| formula | space group | case | method | percentage ratio of third-order to harmonic forces under classical thermal sampling | 100 × τ_4ph⁻¹/τ_total⁻¹ for heat-carrying modes | coherence contribution to lattice thermal conductivity in percent |
|---|---|---|---|---|---|---|
| CdPb2O2Cl2 | C2/m, no. 12 | at 300 kelvin | r2SCAN+rVV10 | 20 | 15 | 6 |
| NbO(AsO4) | P4/n | at 300 K | r²SCAN | 14 | 6 | 3 |
| Al2Mg2Se5 | P-3m1, no. 164 | at 600 kelvin | r2SCAN+rVV10 | 28 | 14 | 6 |
| Bi2ErO4Cl | P4/mmm, no. 123 | at 600 kelvin | r²SCAN | 21 | 12 | 11 |
| ferrobustamite (FeCa5Si6O18) | - | at 600 kelvin | r2SCAN+U | 19 | 19 | 44 |
| ScMo2O7F | P2/c | at 600 K | r²SCAN | 21 | 17 | 27 |
| SnPtS4 | C2/m, no. 12 | at 600 kelvin | r2SCAN+rVV10 | 20 | 9 | 1 |
| HfSnO4 | I41md | at 300 K | r²SCAN | 14 | 4 | 2 |
| MnPS3 (manganese thiophosphate) | R-3, no. 148 | at 300 kelvin | r2SCAN+rVV10 | 16 | 8 | 3 |
| BiAl2Sb | I-42d, no. 122 | at 600 kelvin | r2SCAN+rVV10 | 25 | 24 | 1 |
| SnNiMgO4 | Imma, no. 74 | at 300 kelvin | r2SCAN+U | 15 | 3 | 1 |
| V2O5 | C2/m | at 600 K | r2SCAN+rVV10 | 22 | 20 | 15 |
| AlB2-type magnesium diboride | - | at 300 kelvin | r²SCAN | 14 | 4 | 0.00 |
| ordered Rb1.5K0.5S | P-4m2, no. 115 | at 300 kelvin | r2SCAN+rVV10 | 28 | 12 | 5 |
| InYS3 | P21/m, no. 11 | at 300 kelvin | r2SCAN+rVV10 | 19 | 31 | 9 |
| SnCrO2 | P63/mmc, no. 194 | at 600 kelvin | r2SCAN+U | 22 | 20 | 2 |
| Ba6Lu2W3O18 | R-3m | at 300 K | r²SCAN | 16 | 11 | 18 |
| SnHgCu2Te3S | Cm, no. 8 | at 300 kelvin | r2SCAN+rVV10 | 24 | 24 | 4 |
| M'-dysprosium orthotantalate | - | at 300 kelvin | r²SCAN | 14 | 4 | 4 |
| Nb3LaSr3O12 | R3, no. 146 | at 300 kelvin | r²SCAN | 14 | 11 | 28 |
| TeO2 (tellurium(IV) oxide) | P-1, no. 2 | at 300 kelvin | r2SCAN+rVV10 | 14 | 7 | 16 |
| NbBa3As3O | Pnma, no. 62 | at 300 kelvin | r2SCAN+rVV10 | 18 | 6 | 7 |
| Y7GdO12 | I212121, no. 24 | at 300 kelvin | r²SCAN | 14 | 2 | 6 |
| Ag5YBa2S6 | C2/m, no. 12 | at 300 kelvin | r²SCAN | 25 | 18 | 30 |
| Mn3AgO8 | C2/m, no. 12 | at 600 kelvin | r2SCAN+U | 25 | 19 | 23 |
| sillimanite (Al2SiO5) | Pnma, no. 62 | at 300 kelvin | r²SCAN | 12 | 8 | 4 |
| Rb3P6N11 | P4132, no. 213 | at 300 kelvin | r²SCAN | 12 | 6 | 21 |
| SbO(AsO4) | C2/c | at 300 K | r²SCAN | 15 | 14 | 3 |
| VCaF4 | C2/c, no. 15 | at 300 kelvin | r2SCAN+U | 20 | 11 | 21 |
| GaInBa2O5 | Imma, no. 74 | at 300 kelvin | r²SCAN | 18 | 18 | 25 |
| SrGa2Te4 | Cccm | at 600 K | r2SCAN+rVV10 | 27 | 13 | 12 |
| monoclinic indium orthotantalate | - | at 600 kelvin | r²SCAN | 20 | 8 | 9 |